DFT results

When CsRbSe (cesium rubidium selenide) [F-43m] is calculated with DFT-PBEsol, the lowest zone-centre optic mode frequency (negative when imaginary) is 66.87 cm-1, the mean clamped-ion dielectric constant is 3.540, the long-wavelength refractive index n∞ averaged over polarisation directions is 1.881 and the extraordinary minus ordinary refractive index is 0.000.

We ran GFN1-xTB (tight binding) on cooperite (platinum monosulfide) ((110) biaxial strain, ε = -1.6%) (remark: doubtful: it relaxed to a cell whose proportions differ from the given one's by over 8%) and found that its lowest zone-centre optic mode frequency (negative when imaginary) is 76.00 cm-1.